First-principles data

## Mg2PdIn (space group P4/mmm), (102) surface, ending in Mg over PdIn
r2SCAN results
outward displacement of the outermost Mg atoms relative to the slab centre: 0.15 Å

## Ca6MoO8 (space group I4/mmm), O 1s core level
r2SCAN+U results
binding energy with respect to the top of the valence band: 529.17 eV

## ZrHf$_{2}$Se$_{3}$S$_{3}$ (space group Cm, no. 8)
LDA results
remark: doubtful: it includes the strain energy of another functional's geometry
ΔE$_{mix}$ vs. P-31m ZrHf$_{2}$Se$_{6}$ and P-31m ZrHf$_{2}$S$_{6}$: 2.118 meV/atom

## Sc$_{8}$RhIn$_{3}$ (space group P6$_{3}$mc, no. 186)
r2SCAN results
real permittivity ε′ at 633 nm: -0.63
Im(ε) at 633 nm: 19

## GaCrTe$_{3}$ (space group Pnma, no. 62)
r2SCAN+rVV10 results
average electron effective mass: 1.00 m_0

## MoMnAs (space group P-43m, no. 215)
TASK results
electronic density of states near the Fermi level (within about 0.4 eV): 0.358 states/eV per atom

## C$_{10}$H$_{12}$Cl$_{2}$O$_{4}$ (space group P2$_{1}$/c, no. 14)
r2SCAN+rVV10 results
VB1–VB2 splitting: 0.00 eV

## stack with a mixed oxide of aluminum (75%) and polonium (25%) between amorphous SiO$_{2}$ and amorphous HfO$_{2}$
r2SCAN results
remark: a learned potential made the glass
thickness increment Δt: 2.23 Å
(E − E$_{crystalline}$ oxide) per cation: 0.273 eV